Calculated properties

formula; symmetry; method; result
L10 PdCu; P4/mmm; N12; cell volume (2 atoms) 26.52 Å³
Al5Ga3O12; R3; r2SCAN; unit-cell volume (hexagonal axes, 60 atoms) 535.2 Å³
MgNa2SiSe4; I-42m; SCAN; "volume of the unit cell (Z = 2) 433.8 Å³; volume per atom 27.11 Å³"
C2SiTa; P63mc; PBE; unit cell volume (8 atoms) 98.75 Å³
rock-salt BeTe; -; PBE; "unit-cell volume (Z = 4) 150.5 Å³; volume per atom 18.81 Å³"
C14H13N4O6V; P-1; r2SCAN+rVV10; "unit cell volume 726.6 Å³; number of atoms in the cell 76"
Co6FePd; Cmmm; HSE03; cell volume (16 atoms) 200.5 Å³
stannite Ag2S4SnZn; -; LDA; unit cell volume (16 atoms) 350.6 Å³
Li2O4SiZn; Pc; PBE; unit cell volume (16 atoms) 169.1 Å³
PS2Sc4Se; Imma; r2SCAN; "unit cell volume 601.5 Å³; number of formula units Z 4"
AgBr2Hg2Sb; I-42d; r2SCAN; "cell volume 818.9 Å³; number of formula units Z 4; volume per atom 34.12 Å³"
FeNi; Pm-3m; PBE; "unit-cell volume 23.34 Å³; number of atoms in the cell 2"
As2Cs2S6U; C2/m; r2SCAN+rVV10; unit cell volume (Z = 2) 688.8 Å³
In5La2Ni3; Cmc21; r2SCAN; unit-cell volume (Z = 4) 851.6 Å³
AgNa2O2Rb; Pnnm; PBEsol; "cell volume V 226.1 Å³; number of formula units Z 2"
KZnUN3; P21/m; r2SCAN; "unit cell volume 205.6 Å³; number of formula units Z 2"